Crystal; Symmetry; Method; Calculated band gap [eV]
orthorhombic Mn(N2H4)(SO4); #56; HSE06; 5.3
monoclinic KMnSnCl5; #15; r²SCAN+U+rVV10; 3.3